Calculated properties

Within DFT-r2SCAN, Cr3Pd12Al (space group P4/mmm) is found to have a magnetization M of 0.00 μ_B/atom. Within DFT-r2SCAN, monoclinic SrYAgS3 (space group #11) is found to have a 4d-projected electron count per Ag site in the occupied bands of 9.8, a centre of gravity of the occupied Ag 4d states with respect to the top of the valence band of -3.97 eV, a 4d-projected electron count per Y site in the occupied bands of 1.8, a 3p-projected electron count per S site in the occupied bands of 5.0 and a centre of gravity of the occupied S 3p states with respect to the top of the valence band of -2.47 eV. The (110) surface of anatase-type ZrO2 (space group I41/amd) (5.7 Å film) was studied in DFT-r2SCAN, where its CBM depth below vacuum equals 2.53 eV. In experiments on ZrO2 (phase not stated), the surface electron affinity is 2.5 eV. Within DFT-r2SCAN, rhombohedral Li3CeSe3 (space group #148) is found to have an average QTAIM atomic volume of Li of 3.9 Å3, an average QTAIM atomic volume of Ce of 21.3 Å3 and an average QTAIM atomic volume of Se of 43.8 Å3. tetragonal Ca5Ge3 (space group #140) was studied in r2SCAN+SOC (remark: The undoped crystal's own electrons and holes change the coefficient by 10 μV/K or more up to 10²¹ per cm³ at 300 K, up to 10²¹ at 600 K and up to 10²¹ at 900 K, and the second set's often at heavier doping and lower temperature too. Those values, of which some even have their sign reversed, hang on the overlap, and on giving electrons and holes the same relaxation time. r2SCAN can close a real gap. HSE06 gives these bands no gap), where its S (undoped, 300 K) equals -7 μV K⁻¹, its S (undoped, 600 K) equals -31 μV K⁻¹ and its S (undoped, 900 K) equals -45 μV K⁻¹. Within DFT-r2SCAN, hexagonal Y2Fe3Ir (space group #194) is found to have a free-carrier plasma energy without interband screening of 2.42 eV, a minimum Drude plasma frequency over polarization directions of 2.07 eV, a lowest plasmon frequency of 15.01 eV, a plasmonic quality factor −ε1/ε2 at 633 nm of 0.18, an opaque-surface solar absorptance α_sol of 42 % and a light transmittance τv of a 10 nm layer of 26 %. Within r2SCAN+rVV10, orthorhombic LaAg2Sb2 (space group #63) is found to have an average QTAIM atomic volume of La of 22.8 Å3, an average QTAIM atomic volume of Ag of 19.1 Å3 and an average QTAIM atomic volume of Sb of 30.9 Å3. RbZn(SO4)Cl (space group P21/c) was studied in r2SCAN+SOC, where its spin splitting ΔEVB equals 0.00 meV, its valence-band spin-splitting coefficient α equals 0.00 eV Å, its conduction-band spin splitting Δc equals 0.00 meV and its linear spin-splitting coefficient of the conduction band equals 0.00 eV Å. Within DFT-HSE06, the (10-1) surface of MgCdTe2 (space group Pm) (ending in half a plane of Cd over Te, from the bulk band edges) is found to have a CBM depth below vacuum of 3.32 eV. Conduction electrons in trigonal MgInAlF6 (space group #149) was studied in r2SCAN+SOC, where its thermoelectric power (TEP) at 600 K with doping of 1e+18 per cubic centimetre equals -678 μV K⁻¹, its thermoelectric power (TEP) at 600 K with doping of 1e+19 per cubic centimetre equals -480 μV K⁻¹, its thermoelectric power (TEP) at 600 K with doping of 1e+20 per cubic centimetre equals -285 μV K⁻¹ and its thermoelectric power (TEP) at 600 K with doping of 1e+21 per cubic centimetre equals -114 μV K⁻¹. Within r2SCAN+SOC, orthorhombic Co3Ir (space group #44) is found to have a μ₀M_spin of 1.49 T. Ti on Hf's site next to interstitial F in monoclinic HfO2 (space group P21/c) was studied in DFT-HSE06 (remark: the host may rearrange around Ti_Hf–F_i(0); Ti_Hf–F_i can rearrange into a lower defect; F_i(+1) can rearrange into a lower defect; F_i can rearrange into a lower defect), where its pair binding energy (Fermi level at the host's own trapped hole's level, isolated defects minus complex) equals -0.39 eV. Within DFT-r2SCAN, hexagonal HfRh6Ge3P (space group #187) is found to have a compression modulus of 219 GPa. hexagonal RuGe (space group #191) was studied in PET-OMat-S (machine-learned potential), where its elastic constant C44 equals 81.59 GPa and its polycrystalline Poisson's ratio ν (Hill average) equals 0.327. Within r2SCAN+U, CdMoF6 (space group R-3) is found to have a 4d-projected electron count per Cd site in the occupied bands of 9.9, a centre of gravity of the occupied Cd 4d states with respect to the top of the valence band of -6.77 eV, a 4d-projected electron count per Mo site in the occupied bands of 3.4, a centre of gravity of the occupied Mo 4d states with respect to the top of the valence band of -3.75 eV, a 2p-projected electron count per F site in the occupied bands of 5.6 and a centre of gravity of the occupied F 2p states with respect to the top of the valence band of -4.22 eV. Within DFT-r2SCAN, tetragonal MnRh5 (space group #123) is found to have a magnetization M of 0.00 μ_B/atom. Holes in orthorhombic AuAsTe (space group #29) was studied in HSE06+SOC, where its thermoelectric power (TEP) at room temperature with doping of 1e+18 per cubic centimetre equals 530 μV K⁻¹, its thermoelectric power (TEP) at room temperature with doping of 1e+19 per cubic centimetre equals 336 μV K⁻¹, its thermoelectric power (TEP) at room temperature with doping of 1e+20 per cubic centimetre equals 163 μV K⁻¹ and its thermoelectric power (TEP) at room temperature with doping of 1e+21 per cubic centimetre equals 48 μV K⁻¹. Within HISS, trigonal BaRuV2O8(10-10) (space group #164) (4.8 Å film) is found to have a calculated E_gap of 2.28 eV. Within DFT-PBEsol, cubic V6IrAu (space group #200) is found to have a formation energy of -0.30 eV/atom. SrScB12 (space group P4/mmm) was studied in DFT-r2SCAN, where its imaginary part of the dielectric constant due to interband transitions at 3 eV equals 6.5 and its imaginary part of the dielectric constant due to interband transitions at 5 eV equals 8.4. Within DFT-r2SCAN, rhombohedral PbMo6Se8 (space group #148) is found to have a 6s-projected electron count per Pb site in the occupied bands of 1.9, an occupied Pb 6s band centre relative to EF of -8.14 eV, a 6p-projected electron count per Pb site in the occupied bands of 1.5, a 4d-projected electron count per Mo site in the occupied bands of 5.2, an occupied Mo 4d band centre relative to EF of -2.41 eV and a 4p-projected electron count per Se site in the occupied bands of 4.4. monoclinic MnTa2Te6(2 0 -1) (space group #12) (terminated by Te over 2 Te) was studied in r2SCAN+rVV10, where its perpendicular relaxation of the outermost tellurium atoms away from the slab's central plane equals -0.01 Å. Within r2SCAN+rVV10, CuAu-type NaBi is found to have a partial DOS of Bi 6s states at EF per eV and Bi atom of 0.031 and a partial DOS of Bi 6p states at EF per eV and Bi atom of 0.59. substitutional Ge on the Si site at the CoSi2(001)/Si(001) interface, sevenfold structure (1.69×10¹⁴ per cm²) was studied in DFT-HSE06 (remark: the contact is strongly strained; an idealized interface; the same calculation in r2SCAN failed its lab check), where its interfacial segregation energy (Si bulk reference) equals -0.03 eV, its energy of segregation to the interface from within CoSi2 equals -0.62 eV and its impurity energy in bulk CoSi2 relative to bulk silicon equals 0.59 eV. RbZn4(BO3)3 (space group P2/c) was studied in r2SCAN shifted to the HSE06 gap, where its index of refraction at 589 nm for light polarized 43° from the c-axis equals 1.61, its index of refraction along b at a wavelength of 589 nm equals 1.67 and its index of refraction at 45° to the a-axis for a wavelength of 589 nm equals 1.68. Within DFT-HSE06, the (20-1) surface of Ag2PbO2 (space group C2/c) (ending in half a plane of PbO2 over 2 Ag, from the bulk band edges) is found to have a CBM depth below vacuum of 3.67 eV. monoclinic Rb2Cr2O7 (space group #15) was studied in DFT-HSE06, where its calculated minimum direct band gap equals 4.32 eV. SrLa3Co2Ti2O12 (space group C222) was studied in r2SCAN+U, where its average QTAIM atomic volume of Sr equals 15.6 Å3, its average QTAIM atomic volume of La equals 17.6 Å3, its average QTAIM atomic volume of Co equals 7.8 Å3, its average QTAIM atomic volume of Ti equals 6.5 Å3 and its average QTAIM atomic volume of O equals 12.0 Å3. A Fe-on-Ba substitution (FeBa) in tetragonal perovskite BaTiO3 was studied in r2SCAN with HSE06 band edges (remark: By its imaginary polar vibration the perfect crystal would distort at 0 K, and these numbers are for the undistorted form), where its transition level ε(2+/+) measured from the VBM equals 1.05 eV, its transition level ε(2+/+) measured down from the CBM equals 2.26 eV, its transition level ε(+/0) measured from the VBM equals 2.20 eV and its transition level ε(+/0) measured down from the CBM equals 1.11 eV. Within Boltzmann equation in r2SCAN, trigonal CaMg2N2 (space group #164) (temperature: 300) is found to have a r²SCAN-calculated mean κph at room temperature of 15.6 W/(m K), a r2SCAN BTE phonon thermal conductivity κph in the direction of poorest heat conduction at room temperature of 13.29 W/(m K), a highest-to-lowest directional ratio of lattice thermal conductivity κl at room temperature obtained by solving the BTE with r2SCAN force constants of 1.26, a mean relative phonon linewidth at room temperature (BTE, r2SCAN) of 1.56 % and a Wigner coherence term as a fraction of the total lattice thermal conductivity at room temperature (r2SCAN, Boltzmann transport) of 1.99 %. Within DFT-r2SCAN, triclinic SrLa7Cu3ZnO16 (space group #1) is found to have an elastic tensor component C45 of -1.0 GPa, an elastic tensor component C46 of -0.7 GPa and an elastic tensor component C56 of -7.3 GPa. Within DFT-PBEsol, monoclinic SbInTe3 (space group #11) is found to have a mass density of 6.508 g cm⁻³, a mean NN distance of 2.925 Å, a lattice constant a of 7.192 Å, a lattice parameter b of 4.270 Å, a c-axis lattice parameter of 10.29 Å and an angle between the a and c axes of the conventional cell of 90.72 degrees.